First-principles data

compound & space group & system & method & remark & result \\
\hline
Ba4B2ON4 & Cmce & C on N's site & DD-RSH-CAM & - & (0/+1) donor level above the valence band 1.47 eV; (0/+1) donor level below the conduction band 3.44 eV; (-1/0) acceptor level above the valence band 2.30 eV; (-1/0) acceptor level below the conduction band 2.60 eV \\
Li4WO5 & P-1 & vacant W site (Va_W) & hybrid DFT (HSE06) & - & (-2/-1) double acceptor level above the valence band 2.90 eV; (-2/-1) double acceptor level below the conduction band 2.16 eV; (-5/-2) transition level above the valence band 3.69 eV; (-5/-2) transition level below the conduction band 1.37 eV; (-6/-5) transition level above the valence band 4.17 eV; (-6/-5) transition level below the conduction band 0.89 eV \\
fluorite CaF2 & - & substitutional Cl impurity at the F site (Cl_F) & hybrid DFT (HSE06) & - & (0/+2) transition level above the valence band 1.71 eV; (0/+2) transition level below the conduction band 7.73 eV \\
Ti2Rh2SbAs & Pm & vacant As site (Va_As), site 1b at 0.62 0.5 0.37 & r²SCAN with HSE06 band edges & further charges may be stable & (-3/-2) triple acceptor level above the valence band 1.21 eV; (-3/-2) triple acceptor level below the conduction band 0.28 eV \\
Cu2CdSiTe2S2 & Fmm2 & substitutional P impurity at the Si site (P_Si) & hybrid DFT (HSE06) & further charges may be stable & (-1/+1) transition level above the valence band 0.81 eV; (-1/+1) transition level below the conduction band 0.36 eV \\
cubic Y2O3 & Ia-3 & Ge on Y's site next to Si on Y's site & PBE0 & - & (+2/+3) triple donor level above the valence band 0.94 eV; (0/+2) transition level above the valence band 3.69 eV; (-2/0) transition level above the valence band 5.32 eV \\
Ba4TiN4 & P-1 & substitutional S impurity at the N site (S_N), site 2i at 0.08 0.64 0.14 & DD-RSH-CAM & - & (0/+1) donor level above the valence band 1.40 eV; (0/+1) donor level below the conduction band 0.51 eV \\
BaSr3Ti4O12 & I4mm & vacant O site (Va_O), site 8c at 0.25 0.25 0.51 & hybrid DFT (HSE06) & further charges may be stable; By its imaginary polar vibration the perfect crystal would distort at 0 K, and these numbers are for the undistorted form & (+1/+2) double donor level above the valence band 3.46 eV; (+1/+2) double donor level below the conduction band 0.00 eV \\
Mg2SnGeN4 & Pmn21 & substitutional Al impurity at the Mg site (Al_Mg) & r²SCAN with HSE06 band edges & - & (0/+1) donor level above the valence band 2.70 eV; (0/+1) donor level below the conduction band 0.03 eV \\
SiSe2 & I-42d & substitutional O impurity at the Se site (O_Se) & r²SCAN+rVV10 with HSE06 band edges & - & (-2/0) transition level above the valence band 3.06 eV; (-2/0) transition level below the conduction band 0.21 eV \\
InSiTe3 & C2/m & Sb on Te's site, site 8j at 0.24 0.17 0.74 & hybrid DFT (HSE06) & - & (-1/+1) transition level above the valence band 0.45 eV; (-1/+1) transition level below the conduction band 0.65 eV \\
Sc6TeO12 & R-3 & H in an interstitial position (H_i) & r²SCAN with HSE06 band edges & - & (-1/+1) transition level above the valence band 3.83 eV; (-1/+1) transition level below the conduction band 1.58 eV \\
Tm3B5O12 & Pmna & substitutional N impurity at the O site (N_O), site 4g at 0.25 0.34 0.25 & hybrid DFT (HSE06) & further charges may be stable; 4f levels left out & (-1/0) acceptor level above the valence band 1.95 eV; (-1/0) acceptor level below the conduction band 5.22 eV \\
Na2Ba2UO2S4 & P-1 & O-on-S antisite (O_S), site 2i at 0.1 0.2 0.62 & r²SCAN with HSE06 band edges & - & (0/+1) donor level above the valence band 0.51 eV; (0/+1) donor level below the conduction band 2.05 eV \\
ScIn(BO3)2 & R-3 & substitutional Zr impurity at the Sc site (Zr_Sc) & hybrid DFT (HSE06) & further charges may be stable & (0/+1) donor level above the valence band 5.16 eV; (0/+1) donor level below the conduction band 0.81 eV; (-1/0) acceptor level above the valence band 5.40 eV; (-1/0) acceptor level below the conduction band 0.58 eV; (-3/-1) transition level above the valence band 5.82 eV; (-3/-1) transition level below the conduction band 0.16 eV \\
In2S3 & R-3c & N on S's site & hybrid DFT (HSE06) & - & (+2/+3) triple donor level above the valence band 0.94 eV; (+2/+3) triple donor level below the conduction band 0.46 eV \\
Mg6ZrO8 & Fm-3m & H in an interstitial position (H_i) & r²SCAN with HSE06 band edges & The perfect crystal gains by a distortion that a defect or a carrier set off in another calculation, so it is probably unstable at 0 K, and these numbers are for the undistorted form & (0/+1) donor level above the valence band 4.79 eV; (0/+1) donor level below the conduction band 1.43 eV \\
Ba5Si2N6 & P212121 & interstitial N (N_i) & hybrid DFT (HSE06) & - & (-3/-1) transition level above the valence band 2.23 eV; (-3/-1) transition level below the conduction band 0.24 eV \\
La2O2(O2) & C2/m & substitutional C impurity at the O site (C_O), site 4i at 0.43 0 0.57 & DD-RSH-CAM & - & (+1/+2) double donor level above the valence band 2.40 eV; (+1/+2) double donor level below the conduction band 4.26 eV; (0/+1) donor level above the valence band 3.47 eV; (0/+1) donor level below the conduction band 3.19 eV; (-1/0) acceptor level above the valence band 4.75 eV; (-1/0) acceptor level below the conduction band 1.92 eV \\
MgCdTe2 & P3m1 & Cd on Te's site, site 1a at 0 0 0.63 & r²SCAN+rVV10 with HSE06 band edges & - & (+1/+2) double donor level above the valence band 1.15 eV; (+1/+2) double donor level below the conduction band 1.08 eV; (0/+1) donor level above the valence band 1.20 eV; (0/+1) donor level below the conduction band 1.03 eV; (-1/0) acceptor level above the valence band 2.13 eV; (-1/0) acceptor level below the conduction band 0.09 eV \\
Os2Si3 & Pbcn & B on Si's site, site 8d at 0.18 0.06 0.59 & r²SCAN with HSE06 band edges & - & (-1/0) acceptor level above the valence band 0.00 eV; (-1/0) acceptor level below the conduction band 1.42 eV \\
cubic GaP & - & N–vacancy defect pair (N_P–Va_Ga) & hybrid DFT (HSE06) & N_P–v_Ga(+1) can rearrange into a lower defect; the host may rearrange around N_P–v_Ga(+1); N_P–v_Ga can rearrange into a lower defect; at or just beyond a band edge in HSE06 & (0/+1) donor level above the valence band -0.07 eV; (0/+1) donor level below the conduction band 2.31 eV \\
Rb2NaHoF6 & I4/m & interstitial F (F_i) & r²SCAN with HSE06 band edges & 4f levels left out & (0/+1) donor level above the valence band 0.74 eV; (0/+1) donor level below the conduction band 8.15 eV; (-1/0) acceptor level above the valence band 2.59 eV; (-1/0) acceptor level below the conduction band 6.30 eV \\
orthorhombic inverse perovskite Ca3SiO & Pnma & substitutional B impurity at the Si site (B_Si) & hybrid DFT (HSE06) & - & (-1/0) acceptor level above the valence band 0.15 eV; (-1/0) acceptor level below the conduction band 0.46 eV \\
KNaTe & Pnma & substitutional Ba impurity at the K site (Ba_K) & DD-RSH-CAM & further charges may be stable & (0/+1) donor level above the valence band 3.74 eV; (0/+1) donor level below the conduction band 0.06 eV \\
CuZn2AlS4 & I-42m & vacant S site (Va_S) & DD-RSH-CAM & - & (0/+2) transition level above the valence band 1.44 eV; (0/+2) transition level below the conduction band 2.50 eV; (-1/0) acceptor level above the valence band 3.10 eV; (-1/0) acceptor level below the conduction band 0.84 eV; (-2/-1) double acceptor level above the valence band 3.68 eV; (-2/-1) double acceptor level below the conduction band 0.25 eV \\
Zn4(P2S6)3 & C2/m & vacant P site (Va_P), site 4i at 0.02 0 0.85 & hybrid DFT (HSE06) & - & (0/+1) donor level above the valence band 1.49 eV; (0/+1) donor level below the conduction band 1.27 eV; (-1/0) acceptor level above the valence band 1.76 eV; (-1/0) acceptor level below the conduction band 1.01 eV \\
ferroelectric LiNbO3 & - & substitutional Al impurity at the Li site (Al_Li) & r²SCAN with HSE06 band edges & further charges may be stable & (+1/+2) double donor level above the valence band 4.41 eV; (+1/+2) double donor level below the conduction band 0.62 eV \\
BaZr(BO3)2 & R-3 & substitutional K impurity at the Ba site (K_Ba) & DD-RSH-CAM & further charges may be stable & (-1/0) acceptor level above the valence band 1.81 eV; (-1/0) acceptor level below the conduction band 6.36 eV \\
corundum-type In2O3 & - & Li in an interstitial position (Li_i) & hybrid DFT (HSE06) & - & (0/+1) donor level above the valence band 2.72 eV; (0/+1) donor level below the conduction band 0.02 eV \\
Bi3B5O12 & Pnma & B vacancy, site 8d at 0.13 0.6 0.23 & r²SCAN+rVV10 with HSE06 band edges & - & (0/+1) donor level above the valence band 0.93 eV; (0/+1) donor level below the conduction band 3.77 eV; (-1/0) acceptor level above the valence band 1.21 eV; (-1/0) acceptor level below the conduction band 3.49 eV; (-3/-1) transition level above the valence band 1.49 eV; (-3/-1) transition level below the conduction band 3.21 eV \\
4H-SiC & P63mc & Al–F defect pair (Al_Si–F_C) & hybrid DFT (HSE06) & - & (0/+2) transition level above the valence band 1.47 eV; (0/+2) transition level below the conduction band 1.67 eV \\